DFT results

Compound	Symmetry	Functional	Result
LaGe	Cmcm	r²SCAN	unit cell volume (16 atoms) 431.0 Å³; volume per atom 26.94 Å³
SrSc$_{4}$Si$_{5}$O$_{17}$	P2$_{1}$/m	r²SCAN	unit cell volume 639.4 Å³; number of formula units Z 2; volume per atom 11.84 Å³
FeIr$_{9}$Cu$_{2}$	P4/mmm	PBEsol	unit cell volume (12 atoms) 162.4 Å³; volume per atom 13.54 Å³
Sn4GeS3Te2	R3m	PBEsol	cell volume (hexagonal axes) 766.6 Å³; number of atoms in the cell 30
Hf2TiGeO8	P2	MACE-MPA-0 (machine-learned potential)	unit cell volume 152.6 Å³; number of atoms in the cell 12
zincblende SiGe	-	MACE-MPA-0 (machine-learned potential)	unit cell volume 173.6 Å³; number of formula units Z 4
HfNbO₆Sr₂	P4/mmm, #123	PBEsol	unit-cell volume 133.9 Å³; number of formula units Z 1
W$_{2}$RhCo$_{5}$	Amm2	PET-OMat-S (machine-learned potential)	unit-cell volume (Z = 2) 193.2 Å³
BaZn$_{4}$La	F$\bar{4}$3m	LAK	unit cell volume 590.4 Å³; number of atoms in the cell 24
Ca2Ni3Ge	R-3m	r²SCAN	cell volume (hexagonal axes) 286.6 Å³; number of atoms in the cell 18; volume per atom 15.92 Å³
Rb$_{2}$Pt$_{3}$S$_{4}$	Fmmm	PBEsol	cell volume (Z = 4) 889.2 Å³; volume per atom 24.70 Å³
NaCl-type ZrAs	-	r²SCAN+D3(BJ)-ATM	cell volume V (Z = 4) 161.1 Å³
tetragonal CaSi$_{2}$	-	r²SCAN	unit cell volume 246.0 Å³; number of atoms in the cell 12; volume per atom 20.50 Å³
Li$_{3}$SbS$_{4}$	P$\bar{4}$3m	PBE	unit cell volume (Z = 1) 235.9 Å³
K2SCl6	Fm-3m	PBEsol+D3(BJ)	unit-cell volume 837.2 Å³; number of atoms in the cell 36; volume per atom 23.25 Å³
PbHgSSe	Pmm2	PET-OMat-S (machine-learned potential)	conventional cell volume (4 atoms) 114.1 Å³; volume per atom 28.52 Å³
La$_{2}$PdZnO$_{6}$	R$\bar{3}$	MACE-MPA-0 (machine-learned potential)	volume of the unit cell (hexagonal axes, 30 atoms) 382.7 Å³
KTlZn$_{2}$P$_{2}$	P$\bar{3}$m1	PBEsol	volume of the unit cell 139.0 Å³; number of atoms in the cell 6
Hf$_{3}$Te$_{2}$	I4/mmm	r²SCAN+D3(BJ)	unit-cell volume (10 atoms) 246.2 Å³
CoNi$_{2}$Al$_{3}$	P4/mmm	PBE	unit cell volume 71.63 Å³; number of formula units Z 1
Mg$_{2}$La$_{2}$Sb$_{2}$N	I4/mmm	r²SCAN+D3(BJ)-ATM	unit cell volume 333.3 Å³; number of atoms in the cell 14; volume per atom 23.81 Å³
CaZnGe	P$\bar{6}$m2	r²SCAN	cell volume 196.4 Å³; number of formula units Z 3
Sn$_{2}$SiGe	P$\bar{4}$m2	PET-MAD-S 1.6 (machine-learned potential)	conventional cell volume (4 atoms) 112.7 Å³
Rb$_{2}$CuSb	Cmcm	r²SCAN	unit cell volume 581.1 Å³; number of atoms in the cell 16; volume per atom 36.32 Å³